Crystal; Space group; Method; Result
VNi2Si2; P4/mbm; PET-OMat-S (machine-learned potential); conventional cell volume (10 atoms) 117.3 Å³
MgCu2SiTe3Se; Cm; PET-OMat-S (machine-learned potential); "cell volume V 428.2 Å³; number of atoms in the cell 16"
wadsleyite (Mg2SiO4); Imma; HSE06; cell volume V (56 atoms) 537.2 Å³
Zn4Ag3; I4/mmm; PBEsol; conventional cell volume (14 atoms) 210.0 Å³
GaAl2BP4; R3m; SCAN+rVV10; "unit cell volume (hexagonal axes) 434.3 Å³; number of formula units Z 3; volume per atom 18.10 Å³"
SnSi9; P2/c; r2SCAN; unit cell volume (20 atoms) 427.8 Å³
LuNbNS; P63mc; PBE; "cell volume V 117.4 Å³; number of formula units Z 2; volume per atom 14.68 Å³"
HfRhGe; P-62m; PBEsol; "cell volume V 144.0 Å³; number of formula units Z 3"
Li2TaVO6; R3; PBE; "volume of the unit cell (hexagonal axes, Z = 3) 309.2 Å³; volume per atom 10.31 Å³"
Sr4Co5Pd3Sn2Ge6; Fmm2; MACE-MPA-0 (machine-learned potential); "unit cell volume 1534 Å³; number of formula units Z 4"
cubic zinc selenide; -; r2SCAN; "unit-cell volume (8 atoms) 181.9 Å³; volume per atom 22.74 Å³"
NaCaPt6Ag2B2; P6/mmm; r2SCAN; "unit-cell volume 199.4 Å³; number of formula units Z 1"
B11 TiAg; P4/nmm; PBEsol; "cell volume 66.40 Å³; number of atoms in the cell 4"
β-CuCNS; R3m; MS2; cell volume (hexagonal axes, 12 atoms) 206.0 Å³
MgZnO2; P-4m2; LDA+U; "unit cell volume 45.85 Å³; number of formula units Z 1"
titanium monoselenide; Pnma; PET-MAD-S 1.6 (machine-learned potential); volume of the unit cell (Z = 4) 140.1 Å³
alpha-cristobalite germanium dioxide; -; LDA; volume of the unit cell (Z = 4) 164.5 Å³
Ba5Ga6O14; Cmc21; HSE06; "cell volume 1628 Å³; number of formula units Z 4"
Fe7Al4Ge6; Im-3m; r2SCAN; "volume of the unit cell 456.3 Å³; number of atoms in the cell 34; volume per atom 13.42 Å³"
Zr3Co2Cu3; P-62m; MACE-MPA-0 (machine-learned potential); "unit cell volume 127.8 Å³; number of formula units Z 1"
Heusler LuNi2Sn; Fm-3m; LDA; "conventional cell volume 241.9 Å³; number of atoms in the cell 16"
ZrTa3C4; I4/mmm; r2SCAN+D3(BJ)-ATM; "unit-cell volume (Z = 2) 183.2 Å³; volume per atom 11.45 Å³"
Mo3As; Pm-3n; LDA; "unit cell volume 116.4 Å³; number of formula units Z 2; volume per atom 14.55 Å³"
Sc3YB2N6; Cm; PBEsol; "volume of the conventional unit cell 346.9 Å³; number of formula units Z 2"